Computed values

crystal; theory; elastic stiffness constant C11 [GPa]; elastic stiffness constant C12 [GPa]; elastic stiffness constant C13 [GPa]; elastic stiffness constant C22 [GPa]; elastic stiffness constant C23 [GPa]; elastic stiffness constant C33 [GPa]
β-iron tetraphosphide; DFT-r2SCAN; 342; 85.7; 41.7; 311; 40.7; 333